Computed values

When Tl3B3Se10 (P-1) is calculated with hybrid DFT (HSE06), the computed lowest direct bandgap is 2.18 eV, the computed band gap with SOC is 2.03 eV and the computed direct band gap with SOC is 2.07 eV.